Calculations on a film of Si(100) on Sb2S3(100) with r2SCAN+rVV10 yield a W_sep of 1.82 J/m², a minimum distance across the interface d_min of 2.23 angstrom and an interface dipole of 0.53 eV. With r2SCAN+rVV10, we obtain for a film of TeO2(110) on PrCuS2(001) a W_sep of 1.18 J/m², a minimum distance across the interface d_min of 2.37 angstrom and an interface dipole of -0.88 eV.